## Ca₂MgPt₂Al₃ (No. 8)
r2SCAN results
electric field gradient V_zz at Mg: 1.85 ×10²¹ V/m²
EFG asymmetry parameter η at the Mg site: 0.30
abs(C_Q) for Mg: 8.88 MHz
highest Mg NQR frequency: 2.62 MHz

## YMg₄Au₅ (No. 123)
r2SCAN results
electric field gradient V_zz at Y: -4.50 ×10²¹ V/m²
EFG asymmetry parameter η at the Y site: 0.00

## Li₅CrBr₂Cl₆ (No. 65)
r2SCAN+U results
electric field gradient V_zz at Cr: 0.29 ×10²¹ V/m²
EFG asymmetry parameter η at the Cr site: 0.74
abs(C_Q) for Cr: 1.06 MHz
highest Cr NQR frequency: 0.579 MHz
electric field gradient V_zz at Br: 19.7 ×10²¹ V/m²
EFG asymmetry parameter η at the Br site: 0.09

## LiLa₄NiO₈ (No. 65)
r2SCAN+U results
electric field gradient V_zz at Li: 0.127 ×10²¹ V/m²
EFG asymmetry parameter η at the Li site: 0.02
abs(C_Q) for Li: 0.123 MHz
highest Li NQR frequency: 0.061 MHz
electric field gradient V_zz at Ni: 2.95 ×10²¹ V/m²
EFG asymmetry parameter η at the Ni site: 0.05

## Co2Rh4Ir5 (C2/m)
r2SCAN results
electric field gradient V_zz at Co: 2.15 ×10²¹ V/m²
abs(C_Q) for Co: 21.9 MHz
highest Co NQR frequency: 4.67 MHz

## NdPdGa (No. 62)
r2SCAN results
electric field gradient V_zz at Pd: 12.0 ×10²¹ V/m²
EFG asymmetry parameter η at the Pd site: 0.15
abs(C_Q) for Pd: 192 MHz
highest Pd NQR frequency: 57.3 MHz
electric field gradient V_zz at Ga: 5.15 ×10²¹ V/m²
EFG asymmetry parameter η at the Ga site: 0.36

## MnTi₂(PO₄)₃ (No. 167)
r2SCAN+U results
electric field gradient V_zz at Mn: -3.62 ×10²¹ V/m²
EFG asymmetry parameter η at the Mn site: 0.00
abs(C_Q) for Mn: 28.9 MHz
highest Mn NQR frequency: 8.66 MHz
electric field gradient V_zz at Ti: -4.44 ×10²¹ V/m²
EFG asymmetry parameter η at the Ti site: 0.00

## SrCaAg₁₀ (No. 47)
r2SCAN results
electric field gradient V_zz at Sr: 4.45 ×10²¹ V/m²
EFG asymmetry parameter η at the Sr site: 0.02
abs(C_Q) for Sr: 32.8 MHz
highest Sr NQR frequency: 5.46 MHz
electric field gradient V_zz at Ca: 2.29 ×10²¹ V/m²
EFG asymmetry parameter η at the Ca site: 0.01

## K₂Na₃I₅ (No. 12)
r2SCAN+rVV10 results
electric field gradient V_zz at K: -0.16 ×10²¹ V/m²
EFG asymmetry parameter η at the K site: 0.19
abs(C_Q) for K: 0.233 MHz
highest K NQR frequency: 0.117 MHz

## Hf₂NiSi₂ (No. 127)
r2SCAN results
electric field gradient V_zz at Hf: -14.2 ×10²¹ V/m²
EFG asymmetry parameter η at the Hf site: 0.24
abs(C_Q) for Hf: 1153 MHz
highest Hf NQR frequency: 246 MHz
electric field gradient V_zz at Ni: -2.72 ×10²¹ V/m²
EFG asymmetry parameter η at the Ni site: 0.00

## TiV₃O₉ (No. 9)
r2SCAN+U results
electric field gradient V_zz at Ti: -0.96 ×10²¹ V/m²
EFG asymmetry parameter η at the Ti site: 0.47
abs(C_Q) for Ti: 5.73 MHz
highest Ti NQR frequency: 1.20 MHz

## MgPd₈Cu₂ (No. 12)
r2SCAN results
electric field gradient V_zz at Mg: 0.10 ×10²¹ V/m²
EFG asymmetry parameter η at the Mg site: 0.71
abs(C_Q) for Mg: 0.490 MHz
highest Mg NQR frequency: 0.136 MHz
electric field gradient V_zz at Cu: -0.65 ×10²¹ V/m²
EFG asymmetry parameter η at the Cu site: 0.71

## Rb₂(HF)(BF₄)F (No. 8)
r2SCAN results
electric field gradient V_zz at Rb: 3.54 ×10²¹ V/m²
EFG asymmetry parameter η at the Rb site: 0.60
abs(C_Q) for Rb: 11.4 MHz
highest Rb NQR frequency: 6.05 MHz
electric field gradient V_zz at B: 0.22 ×10²¹ V/m²
EFG asymmetry parameter η at the B site: 0.49

## C12H30I4N2 (C2/m)
r2SCAN+rVV10 results
electric field gradient V_zz at N: 0.134 ×10²¹ V/m²
EFG asymmetry parameter η at the N site: 0.58
abs(C_Q) for N: 0.066 MHz
highest N NQR frequency: 0.059 MHz

## SrPbF6 (Fm-3m)
r2SCAN results
electric field gradient V_zz at Sr: 0.00 ×10²¹ V/m²
electric field gradient V_zz at Pb: 0.00 ×10²¹ V/m²
electric field gradient V_zz at F: 14.0 ×10²¹ V/m²
EFG asymmetry parameter η at the F site: 0.00

## MgAg₆Zn₅ (No. 65)
r2SCAN results
electric field gradient V_zz at Mg: 0.07 ×10²¹ V/m²
EFG asymmetry parameter η at the Mg site: 0.10
abs(C_Q) for Mg: 0.348 MHz
highest Mg NQR frequency: 0.104 MHz

## Fe₄Pd₁₅Sb (No. 123)
r2SCAN results
electric field gradient V_zz at Sb: 2.92 ×10²¹ V/m²
EFG asymmetry parameter η at the Sb site: 0.00
abs(C_Q) for Sb: 38.3 MHz
highest Sb NQR frequency: 11.5 MHz

## La₂Pt₄As₃P (No. 115)
r2SCAN results
electric field gradient V_zz at La: -4.67 ×10²¹ V/m²
EFG asymmetry parameter η at the La site: 0.05
abs(C_Q) for La: 23.3 MHz
highest La NQR frequency: 4.98 MHz
electric field gradient V_zz at P: -2.57 ×10²¹ V/m²
EFG asymmetry parameter η at the P site: 0.00

## Hf₃Rh₂Si₃ (No. 63)
r2SCAN results
electric field gradient V_zz at Rh: -2.16 ×10²¹ V/m²
EFG asymmetry parameter η at the Rh site: 0.72

## RuOsTe₄ (No. 10)
r2SCAN results
electric field gradient V_zz at Ru: -3.76 ×10²¹ V/m²
EFG asymmetry parameter η at the Ru site: 0.85
abs(C_Q) for Ru: 41.8 MHz
highest Ru NQR frequency: 11.3 MHz

## FePt₆Ag (No. 123)
r2SCAN results
electric field gradient V_zz at Fe: -0.42 ×10²¹ V/m²
EFG asymmetry parameter η at the Fe site: 0.00
electric field gradient V_zz at Ag: 1.79 ×10²¹ V/m²
EFG asymmetry parameter η at the Ag site: 0.00

## MgAu₁₀ (No. 12)
r2SCAN results
electric field gradient V_zz at Mg: 0.06 ×10²¹ V/m²
abs(C_Q) for Mg: 0.265 MHz
highest Mg NQR frequency: 0.079 MHz

## Li3BO3 (P21/c)
r2SCAN results
electric field gradient V_zz at B: 2.70 ×10²¹ V/m²
EFG asymmetry parameter η at the B site: 0.06
abs(C_Q) for B: 2.65 MHz
highest B NQR frequency: 1.32 MHz

## NaTlSrI₄ (No. 74)
r2SCAN+rVV10 results
electric field gradient V_zz at Na: 0.52 ×10²¹ V/m²
EFG asymmetry parameter η at the Na site: 0.89
abs(C_Q) for Na: 1.31 MHz
highest Na NQR frequency: 0.734 MHz
electric field gradient V_zz at Tl: 11.4 ×10²¹ V/m²
EFG asymmetry parameter η at the Tl site: 0.40